[r2SCAN+D3(BJ)] SiF4 (silicon tetrafluoride) [No. 15] (remark: doubtful: two programs disagree under rVV10): volume of the unit cell = 271.4 Å³, number of atoms in the cell = 20